ordered Ta₀.₅Nb₀.₅N in Fmmm by DFT (r2SCAN) -> mean interatomic distance between tantalum and its 4 nearest neighbouring atoms 2.103 angstrom